Computed values

Mg3PtCu2 (P4/mmm) by r2SCAN+SOC → formation energy -0.33 eV per atom
YScCu2Ga2(11-20) surface (P-3m1), slab thickness = 8.5 Å by r2SCAN+D3(BJ)-ATM → work function 4.16 eV
Ba2Mn(OH)6 (P21/c) by r2SCAN+U shifted to the HSE06 gap → onset of direct absorption at 1 per μm 5.00 eV, calculated onset above band gap 1.06 eV, onset of direct absorption at 10 per μm 6.34 eV, direct absorption at 589 nm 0.00 per μm, efficiency of an ideal solar cell 0.5 μm thick by direct absorption 0.0 %
Cu3VTe3Se (R3m) by HSE06 → calculated band gap 1.20 eV